First-principles data

We ran r²SCAN+rVV10 shifted to the HSE06 gap on Ga2HfBr4Cl2 in #12 and found that its lowest photon energy with direct absorption coefficient α_dir ≥ 1 μm⁻¹ is 3.86 eV, its calculated onset–gap separation (E_onset − E_gap) is 0.32 eV, its lowest photon energy with direct absorption coefficient α_dir ≥ 10 μm⁻¹ is 4.04 eV, its absorption coefficient at 589 nm from direct transitions is 0.00 per μm and its η_max of an ideal 0.5 μm thick solar cell (direct transitions only) is 0.2 %.
When LiLa2AsO6 in #12 is calculated with r²SCAN shifted to the HSE06 gap, the lowest photon energy with direct absorption coefficient α_dir ≥ 1 μm⁻¹ is 5.91 eV, the calculated onset–gap separation (E_onset − E_gap) is 0.54 eV, the lowest photon energy with direct absorption coefficient α_dir ≥ 10 μm⁻¹ is 6.15 eV, the absorption coefficient at 589 nm from direct transitions is 0.00 per μm and the η_max of an ideal 0.5 μm thick solar cell (direct transitions only) is 0.0 %.
When C6H13FO5 in #4 is calculated with r²SCAN+rVV10 shifted to the HSE06 gap, the lowest photon energy with direct absorption coefficient α_dir ≥ 1 μm⁻¹ is 7.32 eV, the calculated onset–gap separation (E_onset − E_gap) is 0.11 eV, the lowest photon energy with direct absorption coefficient α_dir ≥ 10 μm⁻¹ is 8.47 eV, the absorption coefficient at 589 nm from direct transitions is 0.00 per μm and the η_max of an ideal 0.5 μm thick solar cell (direct transitions only) is 0.0 %.
When KTbP2O7·2H2O in #14 is calculated with r²SCAN shifted to the HSE06 gap (remark: 4f levels left out), the lowest photon energy with direct absorption coefficient α_dir ≥ 1 μm⁻¹ is 7.88 eV, the calculated onset–gap separation (E_onset − E_gap) is 1.00 eV, the lowest photon energy with direct absorption coefficient α_dir ≥ 10 μm⁻¹ is 8.36 eV, the absorption coefficient at 589 nm from direct transitions is 0.00 per μm and the η_max of an ideal 0.5 μm thick solar cell (direct transitions only) is 0.0 %.
We ran r²SCAN+U shifted to the HSE06 gap on MnFe3V2(PO4)6 in #1 and found that its lowest photon energy with direct absorption coefficient α_dir ≥ 1 μm⁻¹ is 3.19 eV, its calculated onset–gap separation (E_onset − E_gap) is 0.12 eV, its lowest photon energy with direct absorption coefficient α_dir ≥ 10 μm⁻¹ is 3.98 eV, its absorption coefficient at 589 nm from direct transitions is 0.00 per μm and its η_max of an ideal 0.5 μm thick solar cell (direct transitions only) is 1.1 %.
We ran r²SCAN shifted to the HSE06 gap on Na3Cm2(BO3)3 in Amm2 and found that its lowest photon energy with direct absorption coefficient α_dir ≥ 1 μm⁻¹ is 5.46 eV, its calculated onset–gap separation (E_onset − E_gap) is 0.64 eV, its lowest photon energy with direct absorption coefficient α_dir ≥ 10 μm⁻¹ is 6.39 eV, its absorption coefficient at 589 nm from direct transitions is 0.00 per μm and its η_max of an ideal 0.5 μm thick solar cell (direct transitions only) is 0.0 %.
When Ba2GdO3Br in #129 is calculated with r²SCAN shifted to the HSE06 gap, the lowest photon energy with direct absorption coefficient α_dir ≥ 1 μm⁻¹ is 5.60 eV, the calculated onset–gap separation (E_onset − E_gap) is 0.93 eV, the lowest photon energy with direct absorption coefficient α_dir ≥ 10 μm⁻¹ is 6.06 eV, the absorption coefficient at 589 nm from direct transitions is 0.00 per μm and the η_max of an ideal 0.5 μm thick solar cell (direct transitions only) is 0.0 %.
We ran r²SCAN shifted to the HSE06 gap on LiAlSnO4 in #74 and found that its lowest photon energy with direct absorption coefficient α_dir ≥ 1 μm⁻¹ is 5.18 eV, its calculated onset–gap separation (E_onset − E_gap) is 0.31 eV, its lowest photon energy with direct absorption coefficient α_dir ≥ 10 μm⁻¹ is 5.78 eV, its absorption coefficient at 589 nm from direct transitions is 0.00 per μm and its η_max of an ideal 0.5 μm thick solar cell (direct transitions only) is 0.0 %.
When Hf2ON2 in #1 is calculated with r²SCAN shifted to the HSE06 gap, the lowest photon energy with direct absorption coefficient α_dir ≥ 1 μm⁻¹ is 3.64 eV, the calculated onset–gap separation (E_onset − E_gap) is 0.53 eV, the lowest photon energy with direct absorption coefficient α_dir ≥ 10 μm⁻¹ is 4.25 eV, the absorption coefficient at 589 nm from direct transitions is 0.00 per μm and the η_max of an ideal 0.5 μm thick solar cell (direct transitions only) is 1.1 %.
We ran r²SCAN+rVV10 shifted to the HSE06 gap on Li2CdSnBr6 in R3 and found that its lowest photon energy with direct absorption coefficient α_dir ≥ 1 μm⁻¹ is 3.49 eV, its calculated onset–gap separation (E_onset − E_gap) is 0.13 eV, its lowest photon energy with direct absorption coefficient α_dir ≥ 10 μm⁻¹ is 3.57 eV, its absorption coefficient at 589 nm from direct transitions is 0.00 per μm and its η_max of an ideal 0.5 μm thick solar cell (direct transitions only) is 1.2 %.
When RbNa2Mn3(P2O7)2Cl in #15 is calculated with r²SCAN+U shifted to the HSE06 gap, the lowest photon energy with direct absorption coefficient α_dir ≥ 1 μm⁻¹ is 6.07 eV, the calculated onset–gap separation (E_onset − E_gap) is 0.91 eV, the lowest photon energy with direct absorption coefficient α_dir ≥ 10 μm⁻¹ is 7.11 eV, the absorption coefficient at 589 nm from direct transitions is 0.00 per μm and the η_max of an ideal 0.5 μm thick solar cell (direct transitions only) is 0.0 %.
We ran r²SCAN shifted to the HSE06 gap on Bi4Cu3V2O14 in #2 and found that its lowest photon energy with direct absorption coefficient α_dir ≥ 1 μm⁻¹ is 3.63 eV, its calculated onset–gap separation (E_onset − E_gap) is 0.08 eV, its lowest photon energy with direct absorption coefficient α_dir ≥ 10 μm⁻¹ is 3.91 eV, its absorption coefficient at 589 nm from direct transitions is 0.00 per μm and its η_max of an ideal 0.5 μm thick solar cell (direct transitions only) is 0.6 %.
We ran r²SCAN shifted to the HSE06 gap on LaHfSbO6 in #149 and found that its lowest photon energy with direct absorption coefficient α_dir ≥ 1 μm⁻¹ is 5.56 eV, its calculated onset–gap separation (E_onset − E_gap) is 0.36 eV, its lowest photon energy with direct absorption coefficient α_dir ≥ 10 μm⁻¹ is 6.09 eV, its absorption coefficient at 589 nm from direct transitions is 0.00 per μm and its η_max of an ideal 0.5 μm thick solar cell (direct transitions only) is 0.0 %.
When TaO2Cl (tantalum dioxychloride) in #63 is calculated with r²SCAN+rVV10 shifted to the HSE06 gap, the lowest photon energy with direct absorption coefficient α_dir ≥ 1 μm⁻¹ is 3.97 eV, the calculated onset–gap separation (E_onset − E_gap) is 0.36 eV, the lowest photon energy with direct absorption coefficient α_dir ≥ 10 μm⁻¹ is 4.36 eV, the absorption coefficient at 589 nm from direct transitions is 0.00 per μm and the η_max of an ideal 0.5 μm thick solar cell (direct transitions only) is 0.2 %.
We ran r²SCAN shifted to the HSE06 gap on BaCaZr2O6 in #123 and found that its lowest photon energy with direct absorption coefficient α_dir ≥ 1 μm⁻¹ is 5.21 eV, its calculated onset–gap separation (E_onset − E_gap) is 0.43 eV, its lowest photon energy with direct absorption coefficient α_dir ≥ 10 μm⁻¹ is 5.78 eV, its absorption coefficient at 589 nm from direct transitions is 0.00 per μm and its η_max of an ideal 0.5 μm thick solar cell (direct transitions only) is 0.0 %.
When Rb2GeTe3O12 in #166 is calculated with r²SCAN shifted to the HSE06 gap, the lowest photon energy with direct absorption coefficient α_dir ≥ 1 μm⁻¹ is 3.53 eV, the calculated onset–gap separation (E_onset − E_gap) is 0.95 eV, the lowest photon energy with direct absorption coefficient α_dir ≥ 10 μm⁻¹ is 4.55 eV, the absorption coefficient at 589 nm from direct transitions is 0.00 per μm and the η_max of an ideal 0.5 μm thick solar cell (direct transitions only) is 0.9 %.
When C14H14Cl2CoN4 in #4 is calculated with r²SCAN+rVV10 shifted to the HSE06 gap, the lowest photon energy with direct absorption coefficient α_dir ≥ 1 μm⁻¹ is 4.42 eV, the calculated onset–gap separation (E_onset − E_gap) is 0.05 eV, the lowest photon energy with direct absorption coefficient α_dir ≥ 10 μm⁻¹ is 6.02 eV, the absorption coefficient at 589 nm from direct transitions is 0.00 per μm and the η_max of an ideal 0.5 μm thick solar cell (direct transitions only) is 0.0 %.
When Cs3Ca2PaSe6 in #12 is calculated with r²SCAN+rVV10 shifted to the HSE06 gap, the lowest photon energy with direct absorption coefficient α_dir ≥ 1 μm⁻¹ is 3.10 eV, the calculated onset–gap separation (E_onset − E_gap) is 0.07 eV, the lowest photon energy with direct absorption coefficient α_dir ≥ 10 μm⁻¹ is 3.36 eV, the absorption coefficient at 589 nm from direct transitions is 0.00 per μm and the η_max of an ideal 0.5 μm thick solar cell (direct transitions only) is 3.2 %.
When TlPbPS4 in #62 is calculated with r²SCAN+rVV10 shifted to the HSE06 gap, the lowest photon energy with direct absorption coefficient α_dir ≥ 1 μm⁻¹ is 2.96 eV, the calculated onset–gap separation (E_onset − E_gap) is 0.22 eV, the lowest photon energy with direct absorption coefficient α_dir ≥ 10 μm⁻¹ is 3.38 eV, the absorption coefficient at 589 nm from direct transitions is 0.00 per μm and the η_max of an ideal 0.5 μm thick solar cell (direct transitions only) is 4.7 %.
When CaMnCl4 in #10 is calculated with r²SCAN+U+rVV10 shifted to the HSE06 gap, the lowest photon energy with direct absorption coefficient α_dir ≥ 1 μm⁻¹ is 5.66 eV, the calculated onset–gap separation (E_onset − E_gap) is 0.52 eV, the lowest photon energy with direct absorption coefficient α_dir ≥ 10 μm⁻¹ is 6.66 eV, the absorption coefficient at 589 nm from direct transitions is 0.00 per μm and the η_max of an ideal 0.5 μm thick solar cell (direct transitions only) is 0.0 %.
When CsAsP2O8 in R-3 is calculated with r²SCAN shifted to the HSE06 gap, the lowest photon energy with direct absorption coefficient α_dir ≥ 1 μm⁻¹ is 5.75 eV, the calculated onset–gap separation (E_onset − E_gap) is 0.25 eV, the lowest photon energy with direct absorption coefficient α_dir ≥ 10 μm⁻¹ is 5.87 eV, the absorption coefficient at 589 nm from direct transitions is 0.00 per μm and the η_max of an ideal 0.5 μm thick solar cell (direct transitions only) is 0.0 %.
When KH3PO3F in #14 is calculated with r²SCAN shifted to the HSE06 gap, the lowest photon energy with direct absorption coefficient α_dir ≥ 1 μm⁻¹ is 8.58 eV, the calculated onset–gap separation (E_onset − E_gap) is 0.09 eV, the lowest photon energy with direct absorption coefficient α_dir ≥ 10 μm⁻¹ is 8.93 eV, the absorption coefficient at 589 nm from direct transitions is 0.00 per μm and the η_max of an ideal 0.5 μm thick solar cell (direct transitions only) is 0.0 %.
When C24H26Cl2N4O12 in #13 is calculated with r²SCAN+rVV10 shifted to the HSE06 gap, the lowest photon energy with direct absorption coefficient α_dir ≥ 1 μm⁻¹ is 3.69 eV, the calculated onset–gap separation (E_onset − E_gap) is 0.02 eV, the lowest photon energy with direct absorption coefficient α_dir ≥ 10 μm⁻¹ is 3.76 eV, the absorption coefficient at 589 nm from direct transitions is 0.00 per μm and the η_max of an ideal 0.5 μm thick solar cell (direct transitions only) is 0.6 %.
We ran r²SCAN+U+rVV10 shifted to the HSE06 gap on Ni(PF6)2 in #2 and found that its lowest photon energy with direct absorption coefficient α_dir ≥ 1 μm⁻¹ is 6.58 eV, its calculated onset–gap separation (E_onset − E_gap) is 0.22 eV, its lowest photon energy with direct absorption coefficient α_dir ≥ 10 μm⁻¹ is 8.16 eV, its absorption coefficient at 589 nm from direct transitions is 0.00 per μm and its η_max of an ideal 0.5 μm thick solar cell (direct transitions only) is 0.0 %.
We ran r²SCAN shifted to the HSE06 gap on La2MgPdO6 in #148 and found that its lowest photon energy with direct absorption coefficient α_dir ≥ 1 μm⁻¹ is 3.77 eV, its calculated onset–gap separation (E_onset − E_gap) is 0.26 eV, its lowest photon energy with direct absorption coefficient α_dir ≥ 10 μm⁻¹ is 3.97 eV, its absorption coefficient at 589 nm from direct transitions is 0.00 per μm and its η_max of an ideal 0.5 μm thick solar cell (direct transitions only) is 0.5 %.
We ran r²SCAN shifted to the HSE06 gap on K2Al2Sb2O7 in #164 and found that its lowest photon energy with direct absorption coefficient α_dir ≥ 1 μm⁻¹ is 4.77 eV, its calculated onset–gap separation (E_onset − E_gap) is 0.25 eV, its lowest photon energy with direct absorption coefficient α_dir ≥ 10 μm⁻¹ is 4.88 eV, its absorption coefficient at 589 nm from direct transitions is 0.00 per μm and its η_max of an ideal 0.5 μm thick solar cell (direct transitions only) is 0.0 %.
We ran r²SCAN+rVV10 shifted to the HSE06 gap on C12H13NO3RuSi in #2 and found that its lowest photon energy with direct absorption coefficient α_dir ≥ 1 μm⁻¹ is 3.65 eV, its calculated onset–gap separation (E_onset − E_gap) is 0.13 eV, its lowest photon energy with direct absorption coefficient α_dir ≥ 10 μm⁻¹ is 4.55 eV, its absorption coefficient at 589 nm from direct transitions is 0.00 per μm and its η_max of an ideal 0.5 μm thick solar cell (direct transitions only) is 0.7 %.
When CdP4O11 in P-1 is calculated with r²SCAN shifted to the HSE06 gap, the lowest photon energy with direct absorption coefficient α_dir ≥ 1 μm⁻¹ is 7.24 eV, the calculated onset–gap separation (E_onset − E_gap) is 0.78 eV, the lowest photon energy with direct absorption coefficient α_dir ≥ 10 μm⁻¹ is 8.30 eV, the absorption coefficient at 589 nm from direct transitions is 0.00 per μm and the η_max of an ideal 0.5 μm thick solar cell (direct transitions only) is 0.0 %.
When C15H16O4 in #4 is calculated with r²SCAN+rVV10 shifted to the HSE06 gap, the lowest photon energy with direct absorption coefficient α_dir ≥ 1 μm⁻¹ is 4.23 eV, the calculated onset–gap separation (E_onset − E_gap) is 0.01 eV, the lowest photon energy with direct absorption coefficient α_dir ≥ 10 μm⁻¹ is 5.37 eV, the absorption coefficient at 589 nm from direct transitions is 0.00 per μm and the η_max of an ideal 0.5 μm thick solar cell (direct transitions only) is 0.0 %.
When Cd2ClF3 in #63 is calculated with r²SCAN shifted to the HSE06 gap, the lowest photon energy with direct absorption coefficient α_dir ≥ 1 μm⁻¹ is 4.95 eV, the calculated onset–gap separation (E_onset − E_gap) is 0.61 eV, the lowest photon energy with direct absorption coefficient α_dir ≥ 10 μm⁻¹ is 5.79 eV, the absorption coefficient at 589 nm from direct transitions is 0.00 per μm and the η_max of an ideal 0.5 μm thick solar cell (direct transitions only) is 0.0 %.
We ran r²SCAN+U+rVV10 shifted to the HSE06 gap on HgFe2Cl8 in C2/m and found that its lowest photon energy with direct absorption coefficient α_dir ≥ 1 μm⁻¹ is 3.38 eV, its calculated onset–gap separation (E_onset − E_gap) is 0.15 eV, its lowest photon energy with direct absorption coefficient α_dir ≥ 10 μm⁻¹ is 3.56 eV, its absorption coefficient at 589 nm from direct transitions is 0.00 per μm and its η_max of an ideal 0.5 μm thick solar cell (direct transitions only) is 1.8 %.
We ran r²SCAN shifted to the HSE06 gap on CsClF2 in #58 and found that its lowest photon energy with direct absorption coefficient α_dir ≥ 1 μm⁻¹ is 5.87 eV, its calculated onset–gap separation (E_onset − E_gap) is 0.13 eV, its lowest photon energy with direct absorption coefficient α_dir ≥ 10 μm⁻¹ is 7.49 eV, its absorption coefficient at 589 nm from direct transitions is 0.00 per μm and its η_max of an ideal 0.5 μm thick solar cell (direct transitions only) is 0.0 %.